Computed values

Q: What does r2SCAN meta-GGA give for the 193Ir Mössbauer spectrum of Ni2RuIrAl4 (R-3m)?
A: The δIS (Ir, rel. to Ir metal) is 0.63 mm/s.

Q: What does r2SCAN meta-GGA give for the 193Ir Mössbauer spectrum of Ba₄IrSn (C2/c)?
A: The δIS (Ir, rel. to Ir metal) is 2.15 mm/s.